{"formula": "As2KTe", "sg": "Pnma, no. 62", "xc": "r²SCAN+rVV10", "crystallographic density Dx [g cm⁻³]": 4.08, "decomposition energy ΔEd (compound minus competing phases) [meV atom⁻¹]": 7, "atomisation energy per atom [eV atom⁻¹]": 2.90}